Computed values

crystal & space group & functional & remark & result \\
\hline
non-crystalline Zr–Cu–Si–B (55 at.% Zr, 14 at.% Cu, 11 at.% Si and 20 at.% B) & - & r²SCAN & a learned potential made the glass & density 6.241 g/cm³; formation energy -0.329 eV/atom \\
In$_{2}$Te$_{3}$Se$_{2}$ & Cm & MPB, on r²SCAN+rVV10 with the gap of HSE06 & - & least pitch of two waveguides at 1550 nm 961 nm \\